{"formula": "double perovskite Gd2ZnTiO6", "xc": "r2SCAN", "highest phonon frequency [cm-1]": 689, "mean phonon frequency [cm-1]": 319, "Debye temperature of the mean phonon frequency [K]": 611, "widest phonon gap [cm-1]": 25, "zero point energy [meV/atom]": 59.2, "isochoric specific heat at 298 K [J/(g K)]": 0.382}
{"formula": "La3IrSn2", "sg": "Pnma", "xc": "r2SCAN", "electrons per atom (filled shells, La 5d)": 2.1, "band centre from the Fermi level (filled shells, La 5d) [eV]": -1.99, "electrons per atom (filled shells, La 4f)": 0.2, "band centre from the Fermi level (filled shells, La 4f) [eV]": -1.49, "electrons per atom (filled shells, Ir 5d)": 8.0, "band centre from the Fermi level (filled shells, Ir 5d) [eV]": -2.50}